| crystal | space group | theory | cell volume (12 atoms) [Å³] |
|---|---|---|---|
| ordered Si₀.₅Ge₀.₅O₂ | Cmmm, orthorhombic | RPBE | 109.4 |